Computed values

potassium tantalate in R-3, No. 148
functional: PBEsol
cell volume V (hexagonal axes): 452.2 Å³
number of formula units Z: 6

dimolybdenum carbide in Pbcn, No. 60
functional: HSE06
cell volume V (Z = 4): 145.9 Å³
volume per atom: 12.16 Å³

δ-gallium selenide
functional: PET-OMAD-S+D3(BJ) (machine-learned potential)
cell volume V: 366.3 Å³
number of atoms in the cell: 16
volume per atom: 22.90 Å³

vacancy-ordered double perovskite rubidium hexabromotellurate in Fm-3m, No. 225
functional: PET-OMat-S (machine-learned potential)
cell volume V: 1378 Å³
number of formula units Z: 4
volume per atom: 38.27 Å³